First-principles data

Re3Ni (Pm-3m)
functional: DFT (r2SCAN)
cell volume V: 54.52 Å³
number of formula units Z: 1
volume per atom: 13.63 Å³

SrCaZrMnO6 (Pmmm)
functional: CHGNet 0.3.0 (machine-learned potential)
cell volume V (10 atoms): 128.8 Å³

Ga2AlBP4 (P3m1)
functional: WC
cell volume V: 146.4 Å³
number of atoms in the cell: 8

α-V2Cu2O7
functional: DFT (r2SCAN)
cell volume V: 1124 Å³
number of formula units Z: 8
volume per atom: 12.77 Å³

GaMnF5 (C2/c)
functional: r²SCAN+U
cell volume V: 357.3 Å³
number of formula units Z: 4
volume per atom: 12.76 Å³

Nb3AlN (Cmcm)
functional: DFT (PBEsol)
cell volume V: 288.5 Å³
number of atoms in the cell: 20
volume per atom: 14.43 Å³

NbTaC2 (P-6m2)
functional: DFT (LDA)
cell volume V (4 atoms): 50.93 Å³

Ni2La2Te5 (C2/m)
functional: r²SCAN+rVV10
cell volume V (Z = 8): 1941 Å³